Computed values

* Co2TeBr2 [I-4m2]: r2SCAN+rVV10 conventional cell volume (10 atoms) 271.1 Å³
* C16H6S6 [C2/c]: r2SCAN+D3(BJ) volume of the conventional unit cell 1406 Å³, number of atoms in the cell 112